Sn₂RbCsI₆ (space group Pmc2₁, orthorhombic) | r2SCAN+rVV10 | cell volume V 886.2 Å³ | number of formula units Z 2 | volume per atom 44.31 Å³
Co₄Ti₅ZrSi₆ (space group Amm2, orthorhombic) | PBEsol | unit cell volume 434.3 Å³ | number of atoms in the cell 32